crystal	space group	system	functional	remark	result
Ga4AlAs2Sb3	Cm	-	SCAN+rVV10	-	computed energy of the lowest unoccupied state relative to the highest occupied state 0.158 eV
chalcopyrite CuInS2	I-42d	Ta substituting for In, 1 in 8	SOGGA11-X	-	computed energy of the lowest unoccupied state relative to the highest occupied state 2.013 eV; total spin magnetic moment of the cell 2 Bohr magnetons; max. atomic spin moment ms 1.283 Bohr magnetons
In3Ga5P5As3	Pmm2	neutral As vacancy (next to 2 Ga and 2 In), 32-atom simulation cell	HSE	-	computed energy of the lowest unoccupied state relative to the highest occupied state 0.000 eV
Hf2TiSSe5	P3m1	Br substituting for S, 1 in 4	DFT-LDA	-	computed energy of the lowest unoccupied state relative to the highest occupied state 0.000 eV
BaMg2P2	I4/mmm	Si substituting for P, 1 in 18	GGA-PBEsol	-	computed energy of the lowest unoccupied state relative to the highest occupied state 0.000 eV
SrCaPb	Pnma	Ga on the Pb site, site fraction 1/8	HSE	doubtful: the moment doesn't fit the electron count, so bands are partly filled on this k-mesh	computed energy of the lowest unoccupied state relative to the highest occupied state 0.000 eV; total spin magnetic moment of the cell 0.750 Bohr magnetons; max. atomic spin moment ms 0.222 Bohr magnetons
Sr6SiSn2	P31m	neutral Sn vacancy, 27-atom simulation cell	GGA-PBEsol	-	computed energy of the lowest unoccupied state relative to the highest occupied state 0.000 eV